DFT results

HSE06 run on Sc3MgIn2 (P4/mmm, tetragonal) finished: cell volume V = 134.4 Å³, number of atoms in the cell = 6, volume per atom = 22.40 Å³